First-principles data

rev-vdW-DF2 run on GeSb2Zn (P-4m2) finished: cell volume = 99.75 Å³, number of formula units Z = 1
WC run on AlInP2 (P-4m2) finished: cell volume = 92.52 Å³, number of atoms in the cell = 4, volume per atom = 23.13 Å³
r²SCAN run on C4TaTi3 (C2/m) finished: cell volume = 166.4 Å³, number of atoms in the cell = 16
r²SCAN run on Ir2La5 (C2/c) finished: cell volume = 857.6 Å³, number of formula units Z = 4, volume per atom = 30.63 Å³
GGA-PBEsol run on titanite-type CaGe2O5 (C2/c) finished: cell volume (Z = 4) = 366.0 Å³
r2SCAN+rVV10 run on Al3Bi4Ta3 (Cm) finished: cell volume = 3851 Å³, number of atoms in the cell = 160, volume per atom = 24.07 Å³
GGA-PBE run on BiCl2CuS (Cmcm) finished: cell volume = 451.4 Å³, number of formula units Z = 4
r2SCAN+U run on Ge2MgMnO6 (P21/c) finished: cell volume = 474.0 Å³, number of atoms in the cell = 40, volume per atom = 11.85 Å³
Stillinger-Weber (force field) run on wurtzite zinc telluride finished: cell volume (Z = 2) = 113.5 Å³
r2SCAN+rVV10 run on CdMoN2 (P63mc) finished: cell volume = 94.48 Å³, number of formula units Z = 2, volume per atom = 11.81 Å³
r²SCAN run on Pb2IrO6 (Pnnm) finished: cell volume (Z = 2) = 256.3 Å³, volume per atom = 14.24 Å³
PET-OMat-S (machine-learned potential) run on CrNi3 (Pmmm) finished: cell volume (4 atoms) = 43.41 Å³
HISS run on CoPt6Rh2Sc3 (C2/m) (remark: doubtful) finished: cell volume (Z = 2) = 367.8 Å³
HSE06 run on Hg2SnGeAs4 (I-4) finished: cell volume = 430.2 Å³, number of atoms in the cell = 16, volume per atom = 26.89 Å³
PBE+D3 run on CaMg2N2 (P-3m1) finished: cell volume (Z = 1) = 66.81 Å³
SevenNet-0 (machine-learned potential) run on HfO9Sr3Zr2 (P4/mmm) finished: cell volume = 219.0 Å³, number of formula units Z = 1
r²SCAN run on Se4Ta2Ti (C2/m) finished: cell volume = 280.0 Å³, number of formula units Z = 2, volume per atom = 20.00 Å³
r²SCAN run on Ag5AuSn (C2/c) finished: cell volume (28 atoms) = 525.0 Å³, volume per atom = 18.75 Å³
r2SCAN+rVV10 run on K8ScS4 (F-43m) finished: cell volume (52 atoms) = 2129 Å³, volume per atom = 40.95 Å³
r²SCAN run on calcium acetylide-III (C2/m) finished: cell volume = 194.4 Å³, number of atoms in the cell = 12
PET-MAD-S 1.6 (machine-learned potential) run on AuCd4 (I4/mmm) finished: cell volume = 203.8 Å³, number of formula units Z = 2
MACE-MPA-0 (machine-learned potential) run on Ag4Cu3 (C2/m) finished: cell volume (Z = 2) = 217.4 Å³
r²SCAN run on I4Na2Sn (C2/m) finished: cell volume (70 atoms) = 2717 Å³
r²SCAN run on CuInO8W2 (C2/c) finished: cell volume (Z = 4) = 555.5 Å³, volume per atom = 11.57 Å³